Calculated properties

Al2 C9 O1 Si8 [Cm]; HSE06; computed Eg^dir 3.17 eV
B2 H6 Mg1 [P1]; r2SCAN; cell volume per atom 14.4 Å3/atom